DFT results

[r2SCAN] Al3CuLa (space group I4mm, tetragonal), neutral vacancy on the La sublattice, La-rich limit: defect formation enthalpy ΔH_f = 4.57 eV
[r2SCAN] In2NiY (space group Cmcm, orthorhombic), neutral vacancy on the Ni sublattice, Ni-rich limit: defect formation enthalpy ΔH_f = 1.13 eV
[r2SCAN] Sr2Bi2O5 (space group P21/c), neutral O vacancy (site 2 of 3), 36-atom cell, from the pure elements: defect formation enthalpy ΔH_f = 3.65 eV
[PBEsol] Hf3Rh2NiGa2Al (space group Cm), neutral Hf vacancy (site 2 of 2), 27-atom cell, from the pure elements: defect formation enthalpy ΔH_f = 3.54 eV
[N12] In8RhCa2 (space group P4/mmm, tetragonal), neutral vacancy on the In sublattice (site 2 of 3), 33-atom simulation cell, with respect to the elemental phases (remark: doubtful: it includes the strain energy of another functional's geometry): defect formation enthalpy ΔH_f = 1.31 eV
[LDA] SnGe9Si6 (space group R3m, rhombohedral), neutral vacancy on the Ge sublattice (site 5 of 9), 48-atom simulation cell, with respect to the elemental phases (remark: doubtful: it includes the strain energy of another functional's geometry): defect formation enthalpy ΔH_f = 2.64 eV
[SCAN] SrPbHf2O6 (space group Imm2), neutral O vacancy (site 1 of 3), 30-atom cell, from the pure elements (remark: doubtful: it includes the strain energy of another functional's geometry): defect formation enthalpy ΔH_f = 6.41 eV
[r2SCAN] GaZnLa (space group P6_3/mmc, hexagonal), neutral vacancy on the La sublattice, La-rich limit (remark: Another defect let the crystal relax to a form that is 20 meV per atom lower, so the crystal is unstable at 0 K, and these numbers are for the undistorted form): defect formation enthalpy ΔH_f = 3.16 eV